Calculated properties

Task: estimate the r2SCAN result for monoclinic YGaO3 (C2/c, No. 15).
Answer: rms displacement along one axis at 298 K (Y) 0.077 Å, rms displacement along one axis at 298 K (Ga) 0.071 Å and rms displacement along one axis at 298 K (O) 0.088 Å

Q: What does r2SCAN+rVV10 give for monoclinic Rb2SiS3 (C2/m, No. 12)?
A: The rms displacement along one axis at 298 K (Rb) is 0.163 Å, the rms displacement along one axis at 298 K (Si) is 0.122 Å and the rms displacement along one axis at 298 K (S) is 0.151 Å.

Q: What does r2SCAN+rVV10 give for monoclinic InAl2As3 (Cc, No. 9)?
A: The rms displacement along one axis at 298 K (In) is 0.103 Å, the rms displacement along one axis at 298 K (Al) is 0.096 Å and the rms displacement along one axis at 298 K (As) is 0.092 Å.

Q: What does r2SCAN give for rock-salt TaC (Fm-3m)?
A: The rms displacement along one axis at 298 K (Ta) is 0.052 Å and the rms displacement along one axis at 298 K (C) is 0.056 Å.

Q: What does r2SCAN give for monoclinic SrSn(PO4)2 (C2/c, No. 15)?
A: The rms displacement along one axis at 298 K (Sr) is 0.094 Å, the rms displacement along one axis at 298 K (Sn) is 0.067 Å, the rms displacement along one axis at 298 K (P) is 0.070 Å and the rms displacement along one axis at 298 K (O) is 0.095 Å.

Task: estimate the r2SCAN result for orthorhombic Mg6Sn2Ge (Immm, No. 71).
Answer: rms displacement along one axis at 298 K (Mg) 0.110 Å, rms displacement along one axis at 298 K (Sn) 0.093 Å and rms displacement along one axis at 298 K (Ge) 0.093 Å

Q: What does r2SCAN give for TiSb2 (I4/mcm)?
A: The rms displacement along one axis at 298 K (Ti) is 0.069 Å and the rms displacement along one axis at 298 K (Sb) is 0.079 Å.

Q: What does r2SCAN give for trigonal BaZnBe2(BO3)2F2 (P-3, No. 147)?
A: The rms displacement along one axis at 298 K (Ba) is 0.084 Å, the rms displacement along one axis at 298 K (Zn) is 0.076 Å, the rms displacement along one axis at 298 K (Be) is 0.077 Å, the rms displacement along one axis at 298 K (B) is 0.070 Å, the rms displacement along one axis at 298 K (O) is 0.080 Å and the rms displacement along one axis at 298 K (F) is 0.092 Å.